Calculated properties

Calculations on RbTlThCl6 (No. 163) with r2SCAN+rVV10 yield a principal EFG component Vzz at the Rb site of 2.25 ×10²¹ V/m², a Rb quadrupolar asymmetry parameter ηQ of 0.00, a Rb quadrupolar coupling constant CQ (absolute value) of 7.27 MHz, a highest ν_NQR(Rb) of 3.63 MHz, a principal EFG component Vzz at the Tl site of 7.07 ×10²¹ V/m² and a Tl quadrupolar asymmetry parameter ηQ of 0.00.
Calculations on K2NiWO2(PO4)2 (No. 92) with r2SCAN+U yield a principal EFG component Vzz at the K site of -3.21 ×10²¹ V/m², a K quadrupolar asymmetry parameter ηQ of 0.58, a K quadrupolar coupling constant CQ (absolute value) of 4.68 MHz, a highest ν_NQR(K) of 2.46 MHz, a principal EFG component Vzz at the Ni site of 2.15 ×10²¹ V/m² and a Ni quadrupolar asymmetry parameter ηQ of 0.13.
With DFT-r2SCAN, we obtain for Mg2Ga4Sn (P-1) a principal EFG component Vzz at the Sn site of -8.00 ×10²¹ V/m² and a Sn quadrupolar asymmetry parameter ηQ of 0.85.
Calculations on PdPtZn4 (C2/m) with DFT-r2SCAN yield a principal EFG component Vzz at the Pd site of -4.80 ×10²¹ V/m², a Pd quadrupolar asymmetry parameter ηQ of 0.60, a Pd quadrupolar coupling constant CQ (absolute value) of 76.6 MHz and a highest ν_NQR(Pd) of 21.7 MHz.
Calculations on Pu2SnCl8 (C2/m) with r2SCAN+rVV10 yield a principal EFG component Vzz at the Sn site of 7.97 ×10²¹ V/m² and a Sn quadrupolar asymmetry parameter ηQ of 0.02.
With DFT-r2SCAN, we obtain for BaSn (No. 63) a principal EFG component Vzz at the Ba site of 2.70 ×10²¹ V/m², a Ba quadrupolar asymmetry parameter ηQ of 0.90, a Ba quadrupolar coupling constant CQ (absolute value) of 15.4 MHz, a highest ν_NQR(Ba) of 8.69 MHz, a principal EFG component Vzz at the Sn site of -19.7 ×10²¹ V/m² and a Sn quadrupolar asymmetry parameter ηQ of 0.66.
With DFT-r2SCAN, we obtain for Sr2Rh4SnSb3 (No. 115) a principal EFG component Vzz at the Sr site of 1.49 ×10²¹ V/m², a Sr quadrupolar asymmetry parameter ηQ of 0.59, a Sr quadrupolar coupling constant CQ (absolute value) of 11.0 MHz, a highest ν_NQR(Sr) of 1.78 MHz, a principal EFG component Vzz at the Sn site of -14.2 ×10²¹ V/m² and a Sn quadrupolar asymmetry parameter ηQ of 0.00.
Calculations on LiPb2PdO6 (P21/c) with DFT-r2SCAN yield a principal EFG component Vzz at the Li site of 0.13 ×10²¹ V/m², a Li quadrupolar asymmetry parameter ηQ of 0.26, a Li quadrupolar coupling constant CQ (absolute value) of 0.122 MHz, a highest ν_NQR(Li) of 0.062 MHz, a principal EFG component Vzz at the Pb site of 17.7 ×10²¹ V/m² and a Pb quadrupolar asymmetry parameter ηQ of 0.80.
Calculations on ordered Li2Ge1.5Si0.5O5 (No. 1) with DFT-r2SCAN yield a principal EFG component Vzz at the Si site of -3.75 ×10²¹ V/m² and a Si quadrupolar asymmetry parameter ηQ of 0.29.
Calculations on Rb5(HF2)F4·2H2O (No. 56) with DFT-r2SCAN yield a principal EFG component Vzz at the O site of -11.4 ×10²¹ V/m², an O quadrupolar asymmetry parameter ηQ of 0.94, an O quadrupolar coupling constant CQ (absolute value) of 7.08 MHz and a highest ν_NQR(O) of 1.89 MHz.
With DFT-r2SCAN, we obtain for Y2FeRh2Ir2B4 (No. 69) a principal EFG component Vzz at the Y site of -8.37 ×10²¹ V/m², an Y quadrupolar asymmetry parameter ηQ of 0.78, a principal EFG component Vzz at the Fe site of -2.54 ×10²¹ V/m², a principal EFG component Vzz at the Rh site of 8.99 ×10²¹ V/m² and a Rh quadrupolar asymmetry parameter ηQ of 0.57.
With DFT-r2SCAN, we obtain for CsBC2F8 (No. 11) a principal EFG component Vzz at the Cs site of 4.72 ×10²¹ V/m², a Cs quadrupolar asymmetry parameter ηQ of 0.98, a Cs quadrupolar coupling constant CQ (absolute value) of 0.392 MHz, a highest ν_NQR(Cs) of 0.075 MHz, a principal EFG component Vzz at the B site of -1.20 ×10²¹ V/m² and a B quadrupolar asymmetry parameter ηQ of 0.85.
With r2SCAN+U+rVV10, we obtain for Cs2RbTiCl6 (C2/m) a principal EFG component Vzz at the Cs site of -3.34 ×10²¹ V/m², a Cs quadrupolar asymmetry parameter ηQ of 0.22, a Cs quadrupolar coupling constant CQ (absolute value) of 0.277 MHz, a highest ν_NQR(Cs) of 0.059 MHz, a principal EFG component Vzz at the Rb site of 0.50 ×10²¹ V/m² and a Rb quadrupolar asymmetry parameter ηQ of 0.38.
Calculations on NaSr3SbO6 (R-3c) with DFT-r2SCAN yield a principal EFG component Vzz at the Na site of -1.26 ×10²¹ V/m², a Na quadrupolar asymmetry parameter ηQ of 0.00, a Na quadrupolar coupling constant CQ (absolute value) of 3.17 MHz, a highest ν_NQR(Na) of 1.59 MHz, a principal EFG component Vzz at the Sr site of -5.88 ×10²¹ V/m² and a Sr quadrupolar asymmetry parameter ηQ of 0.08.
Calculations on VMn2Co (No. 123) with DFT-r2SCAN yield a principal EFG component Vzz at the V site of -0.38 ×10²¹ V/m², a V quadrupolar asymmetry parameter ηQ of 0.00, a V quadrupolar coupling constant CQ (absolute value) of 0.477 MHz, a highest ν_NQR(V) of 0.102 MHz, a principal EFG component Vzz at the Mn site of 0.96 ×10²¹ V/m² and a Mn quadrupolar asymmetry parameter ηQ of 0.00.
Calculations on Li3In2(PO4)3 (R-3) with DFT-r2SCAN yield a principal EFG component Vzz at the Li site of 0.156 ×10²¹ V/m², a Li quadrupolar asymmetry parameter ηQ of 0.98, a Li quadrupolar coupling constant CQ (absolute value) of 0.151 MHz, a highest ν_NQR(Li) of 0.086 MHz, a principal EFG component Vzz at the P site of 2.10 ×10²¹ V/m² and a P quadrupolar asymmetry parameter ηQ of 0.91.
With DFT-r2SCAN, we obtain for Y2RuAl3 (No. 194) a principal EFG component Vzz at the Al site of -2.24 ×10²¹ V/m², an Al quadrupolar asymmetry parameter ηQ of 0.06, an Al quadrupolar coupling constant CQ (absolute value) of 7.94 MHz and a highest ν_NQR(Al) of 2.38 MHz.
With DFT-r2SCAN, we obtain for Ti3FePd2Al3 (No. 189) a principal EFG component Vzz at the Pd site of 1.06 ×10²¹ V/m², a Pd quadrupolar asymmetry parameter ηQ of 0.00, a Pd quadrupolar coupling constant CQ (absolute value) of 16.9 MHz, a highest ν_NQR(Pd) of 5.08 MHz, a principal EFG component Vzz at the Al site of 0.68 ×10²¹ V/m² and an Al quadrupolar asymmetry parameter ηQ of 0.05.
With r2SCAN+U, we obtain for Sr2InWO6 (P21/c) a principal EFG component Vzz at the Sr site of -5.04 ×10²¹ V/m², a Sr quadrupolar asymmetry parameter ηQ of 0.33, a Sr quadrupolar coupling constant CQ (absolute value) of 37.1 MHz, a highest ν_NQR(Sr) of 6.13 MHz, a principal EFG component Vzz at the In site of 7.09 ×10²¹ V/m² and an In quadrupolar asymmetry parameter ηQ of 0.23.
With r2SCAN+rVV10, we obtain for niobium dioxide bromide (NbO2Br) (No. 62) a principal EFG component Vzz at the Nb site of -15.0 ×10²¹ V/m², a Nb quadrupolar asymmetry parameter ηQ of 0.93, a Nb quadrupolar coupling constant CQ (absolute value) of 116 MHz, a highest ν_NQR(Nb) of 17.9 MHz, a principal EFG component Vzz at the Br site of -25.4 ×10²¹ V/m² and a Br quadrupolar asymmetry parameter ηQ of 0.22.
Calculations on Cs2LiAmAt6 (No. 225) with r2SCAN+rVV10 yield a principal EFG component Vzz at the Cs site of 0.102 ×10²¹ V/m², a Cs quadrupolar asymmetry parameter ηQ of 0.07, a Cs quadrupolar coupling constant CQ (absolute value) of 0.0085 MHz, a highest ν_NQR(Cs) of 0.0018 MHz, a principal EFG component Vzz at the Li site of 0.00 ×10²¹ V/m² and a principal EFG component Vzz at the At site of 34.3 ×10²¹ V/m².
With r2SCAN+rVV10, we obtain for Rb2CaThSe4 (No. 10) a principal EFG component Vzz at the Ca site of 0.88 ×10²¹ V/m², a Ca quadrupolar asymmetry parameter ηQ of 0.24, a Ca quadrupolar coupling constant CQ (absolute value) of 0.867 MHz, a highest ν_NQR(Ca) of 0.185 MHz, a principal EFG component Vzz at the Th site of 15.8 ×10²¹ V/m² and a Th quadrupolar asymmetry parameter ηQ of 0.97.
With DFT-r2SCAN, we obtain for WRh2Cu (Pmmn) a principal EFG component Vzz at the W site of 6.85 ×10²¹ V/m², a W quadrupolar asymmetry parameter ηQ of 0.54, a principal EFG component Vzz at the Rh site of -2.92 ×10²¹ V/m², a Rh quadrupolar asymmetry parameter ηQ of 0.18, a principal EFG component Vzz at the Cu site of 1.90 ×10²¹ V/m² and a Cu quadrupolar asymmetry parameter ηQ of 0.22.
Calculations on Li2(SH)(SeH) (Pm) with DFT-r2SCAN yield a principal EFG component Vzz at the S site of 17.7 ×10²¹ V/m², a S quadrupolar asymmetry parameter ηQ of 0.14, a S quadrupolar coupling constant CQ (absolute value) of 29.7 MHz and a highest ν_NQR(S) of 14.9 MHz.
With r2SCAN+rVV10, we obtain for SrSnTeSe (No. 25) a principal EFG component Vzz at the Sr site of -1.15 ×10²¹ V/m², a Sr quadrupolar asymmetry parameter ηQ of 0.48, a Sr quadrupolar coupling constant CQ (absolute value) of 8.48 MHz, a highest ν_NQR(Sr) of 1.39 MHz, a principal EFG component Vzz at the Sn site of -1.87 ×10²¹ V/m² and a Sn quadrupolar asymmetry parameter ηQ of 0.85.
Calculations on Ti4CN2 (Cmcm) with DFT-r2SCAN yield a principal EFG component Vzz at the C site of 1.89 ×10²¹ V/m², a C quadrupolar asymmetry parameter ηQ of 0.66, a principal EFG component Vzz at the N site of -0.71 ×10²¹ V/m², a N quadrupolar asymmetry parameter ηQ of 0.10, a N quadrupolar coupling constant CQ (absolute value) of 0.353 MHz and a highest ν_NQR(N) of 0.274 MHz.
With r2SCAN+rVV10, we obtain for NpCCl (No. 12) a principal EFG component Vzz at the C site of -3.51 ×10²¹ V/m², a C quadrupolar asymmetry parameter ηQ of 0.14, a principal EFG component Vzz at the Cl site of 1.16 ×10²¹ V/m², a Cl quadrupolar asymmetry parameter ηQ of 0.61, a Cl quadrupolar coupling constant CQ (absolute value) of 2.28 MHz and a highest ν_NQR(Cl) of 1.21 MHz.
With DFT-r2SCAN, we obtain for LuFe2Si2 (I4/mmm) a principal EFG component Vzz at the Si site of 0.97 ×10²¹ V/m² and a Si quadrupolar asymmetry parameter ηQ of 0.00.
Calculations on CaInGa4 (P6/mmm) with DFT-r2SCAN yield a principal EFG component Vzz at the Ca site of -0.18 ×10²¹ V/m², a Ca quadrupolar asymmetry parameter ηQ of 0.16, a Ca quadrupolar coupling constant CQ (absolute value) of 0.182 MHz, a highest ν_NQR(Ca) of 0.039 MHz, a principal EFG component Vzz at the In site of -1.61 ×10²¹ V/m² and an In quadrupolar asymmetry parameter ηQ of 0.08.
With DFT-r2SCAN, we obtain for K3TmV2O8 (P-3m1) a principal EFG component Vzz at the V site of -2.75 ×10²¹ V/m², a V quadrupolar asymmetry parameter ηQ of 0.00, a V quadrupolar coupling constant CQ (absolute value) of 3.46 MHz and a highest ν_NQR(V) of 0.740 MHz.
With DFT-r2SCAN, we obtain for AgAs2O6 (C2/m) a principal EFG component Vzz at the Ag site of 16.7 ×10²¹ V/m², an Ag quadrupolar asymmetry parameter ηQ of 0.01, a principal EFG component Vzz at the As site of -2.87 ×10²¹ V/m², an As quadrupolar asymmetry parameter ηQ of 0.56, an As quadrupolar coupling constant CQ (absolute value) of 21.6 MHz and a highest ν_NQR(As) of 11.4 MHz.
Calculations on CoPd3Zn4 (No. 123) with DFT-r2SCAN yield a principal EFG component Vzz at the Co site of -0.76 ×10²¹ V/m², a Co quadrupolar asymmetry parameter ηQ of 0.00, a Co quadrupolar coupling constant CQ (absolute value) of 7.71 MHz and a highest ν_NQR(Co) of 1.65 MHz.